Simulation summary

[r2SCAN] NbPd₁₂Au₃ (No. 123): energy above hull = 22 meV/atom, cohesive energy = 4.31 eV/atom, states at Fermi level = 0.80 per eV per atom, unenhanced Sommerfeld coefficient = 30.2 mJ/(mol K²), density = 13.14 g/cm³, formation energy with spin-orbit coupling = -0.191 eV/atom